Simulation summary

## Sr2Ta3O9 (strontium tantalum oxide) (space group P4/mmm, No. 123)
DFT (r2SCAN) results
magnetic moment per formula unit: 0.00 μB

## TmLu3Al8 intermetallic (space group R3m, No. 160)
DFT (r2SCAN) results
remark: 4f moments left out
magnetic moment per formula unit: 0.00 μB

## ScCr2Ge2 (scandium chromium germanide) (space group I4/mmm, No. 139)
hybrid DFT (HSE06) results
magnetic moment per formula unit: 0.00 μB

## Be2B2O5 (space group P21, No. 4)
DFT (r2SCAN) results
magnetic moment per formula unit: 0.00 μB

## Ni2BeGa intermetallic (space group Fm-3m, No. 225)
DFT (r2SCAN) results
magnetic moment per formula unit: 0.00 μB

## Fr2MoAgCl6 (space group Fm-3m)
hybrid DFT (HSE06) results
remark: other calculations of this phase find no net moment
magnetic moment per formula unit: 3.0 μB

## AgVP2O7 (space group P21/c, No. 14)
r2SCAN+U results
magnetic moment per formula unit: 2.00 μB

## Y11Mg9Co4 (space group Cmmm)
DFT (r2SCAN) results
magnetic moment per formula unit: 0.00 μB